Calculated properties

When Co2 U1 (No. 227) is calculated with PBEsol+SOC, the magnetic moment is 0.5 μB/formula unit.

When Co4 Fe3 Pt3 (No. 156) is calculated with r²SCAN (remark: another spin order may be lower), the total spin moment per formula unit is 17.05 μB.